First-principles data

[r2SCAN + SOC] Ni9ZnAs2 (space group I4/mmm): magnetic anisotropy constant = 0.32 MJ/m³, magnetic anisotropy energy = 0.053 meV per magnetic atom
[r2SCAN + SOC] AuCoSrP (space group P4/nmm, no. 129): magnetic anisotropy constant = -0.23 MJ/m³, magnetic anisotropy energy = -0.11 meV per magnetic atom